DFT results

r²SCAN+rVV10 with HSE06 band edges gives CsSmSiS4 (space group P2_12_12_1, orthorhombic) a n type limit below conduction band of 0.42 eV.